{"formula": "Al2GaP3", "sg": "C2221", "xc": "GFN1-xTB (tight binding)", "unit cell volume (24 atoms) [Å³]": 522.0}
{"formula": "Pt4Si3Ge5", "sg": "P-43m", "xc": "SevenNet-l3i5 (machine-learned potential)", "unit-cell volume (12 atoms) [Å³]": 208.0}
{"formula": "KBaMo6Te6", "sg": "P-6", "xc": "PET-OMAD-S (machine-learned potential)", "volume of the conventional unit cell [Å³]": 356.7, "number of atoms in the cell": 14}
{"formula": "KSi2P3", "sg": "C2/c", "xc": "HSEsol", "unit-cell volume [Å³]": 2126, "number of atoms in the cell": 96}